DFT results

Within r²SCAN+rVV10, WSi<sub>2</sub>(110)/Na<sub>3</sub>As(0001) (remark: this method failed a lab check: work of separation) is found to have an interfacial work of separation of 0.78 J/m².
P213 ZrOS(110) on Fd-3m Mg2GeO4(110) was studied in r²SCAN+rVV10, where its interfacial work of separation equals 2.30 J/m², its shortest interatomic distance across the interface equals 1.94 Å and its interfacial dipole energy equals 0.29 eV.
SnO(001)/ZnAs(100) was studied in r²SCAN+rVV10, where its interfacial work of separation equals 0.397 J/m², its shortest interatomic distance across the interface equals 3.13 Å and its interfacial dipole energy equals -0.418 eV.
I-42d AgAlS2(101) on F-43m GaAs(110) was studied in r²SCAN+rVV10, where its interfacial work of separation equals 0.565 J/m², its shortest interatomic distance across the interface equals 2.31 Å and its interfacial dipole energy equals 0.402 eV.
Within r²SCAN+rVV10, R-3m Bi2Te2Se(0001) on F-43m InAs(111)A is found to have an interfacial work of separation of 0.38 J/m² and a shortest interatomic distance across the interface of 3.19 Å.
Within r²SCAN+rVV10, Li(110)/TiSi-ended Mn5Si3-type Ti<sub>5</sub>Si<sub>3</sub>(0001) is found to have an interfacial work of separation of 1.80 J/m², a work of adhesion (capped at twice the metal surface energy) of 1.10 J/m², a wetting angle θ of 0 degrees and a metal–substrate distance of 1.95 Å.
Fm-3m Li2O(111) on Fm-3m BaO(100) was studied in r²SCAN+rVV10, where its interfacial work of separation equals 0.673 J/m², its shortest interatomic distance across the interface equals 1.91 Å and its interfacial dipole energy equals 0.0957 eV.
P4/mmm CoPt(100) on Pbam Y4C5(110) was studied in r²SCAN+rVV10, where its interfacial work of separation equals 3.14 J/m², its shortest interatomic distance across the interface equals 2.14 Å and its contact potential equals 1.06 eV.